Within DFT (LDA), FeMo3Al2 in P3m1 (remark: not the ground state) is found to have a magnetic moment of 1.59 μB per formula unit. EuPtSn2Si in I4mm was studied in PBEsol+U+SOC (remark: another spin order may be lower), where its magnetic moment equals 6.96 μB per formula unit. Within revPBE, ScCo2 in Fd-3m is found to have a magnetic moment of 1.87 μB per formula unit. Within r²SCAN+U, Al2Ti3O5 in Pmma is found to have a magnetic moment of 0.00 μB per formula unit. Within DFT-r2SCAN, IrRh2Fe3Co2 in Fmmm (remark: another spin order may be lower) is found to have a magnetic moment of 14.14 μB per formula unit. PbPtCrO6 in P-31c was studied in DFT-r2SCAN, where its magnetic moment equals 0.00 μB per formula unit. FeVTe in F-43m was studied in DFT-PBEsol, where its magnetic moment equals 1.00 μB per formula unit. Ba5Nb5O14 in P2/m was studied in DFT-r2SCAN, where its magnetic moment equals 0.00 μB per formula unit. K2V3O6(PO4) in Pna2_1 was studied in r²SCAN+U (remark: the magnetic order is undecided), where its magnetic moment equals 2.00 μB per formula unit. Na2SnO3 in C2/m was studied in DFT-r2SCAN, where its magnetic moment equals 0.00 μB per formula unit. Within DFT-r2SCAN, MnVB6 in Cm (remark: another spin order may be lower) is found to have a magnetic moment of 1.3 μB per formula unit. La2Rh3C2 in P2/m was studied in DFT-r2SCAN, where its magnetic moment equals 0.00 μB per formula unit. Within r²SCAN0, TlBH4 in F-43m is found to have a magnetic moment of 0.00 μB per formula unit. Within r²SCAN+D4, TeS2 in Pbca is found to have a magnetic moment of 0.00 μB per formula unit. Sr3Ag6Cd5 in Immm was studied in DFT-r2SCAN, where its magnetic moment equals 0.00 μB per formula unit. CuPtCl4 in C2/c was studied in r²SCAN+U+rVV10, where its magnetic moment equals 0.00 μB per formula unit. Within DFT (LDA), Heusler Ni2MnSn in Fm-3m is found to have a magnetic moment of 4.03 μB per formula unit. Within DFT-r2SCAN, CdCoO3 in Pnma (remark: the magnetic order is undecided) is found to have a magnetic moment of 0.00 μB per formula unit. NbFeNi in Pma2 was studied in SOGGA (remark: another spin order may be lower), where its magnetic moment equals 0.75 μB per formula unit. Cu2CoCl4 in I-42m was studied in r²SCAN+rVV10 (remark: other calculations of this phase find no net moment), where its magnetic moment equals 3.00 μB per formula unit. scheelite-type GdVO4 was studied in DFT-HSE06 (remark: other calculations of this phase find no net moment), where its magnetic moment equals 7.00 μB per formula unit. Within r²SCAN+rVV10, Ta4Ni7Ir7Se2 in Immm (remark: the magnetic order is undecided) is found to have a magnetic moment of 1.36 μB per formula unit. Within DFT-HSE06, CuSnO3 in Pnma (remark: another spin order may be lower) is found to have a magnetic moment of 1.0 μB per formula unit. RbMgCrI6 in P312 was studied in PBEsol+U+SOC (remark: another spin order may be lower), where its magnetic moment equals 3.02 μB per formula unit. GeBN2Cl in P1 was studied in r²SCAN+rVV10, where its magnetic moment equals 0.00 μB per formula unit. Within MS-B86bl, Mo2MnVPt4 in Cmmm (remark: doubtful; another spin order may be lower) is found to have a magnetic moment of 2.42 μB per formula unit. Within DFT-HSE06, Sn2Te3 in R-3m is found to have a magnetic moment of 0.00 μB per formula unit. Within HSE06+D3(BJ), RuInI6 in C2 is found to have a magnetic moment of 1.00 μB per formula unit. Cu2Se in Pca2_1 was studied in r²SCAN+rVV10, where its magnetic moment equals 0.00 μB per formula unit. CrB3O6 in P6_3/mmc was studied in r²SCAN+U, where its magnetic moment equals 0.00 μB per formula unit. L12 ScRh3 was studied in DFT-r2SCAN, where its magnetic moment equals 0.00 μB per formula unit. Within r²SCAN+U, Fe2O3 in I212121 is found to have a magnetic moment of 2.5 μB per formula unit.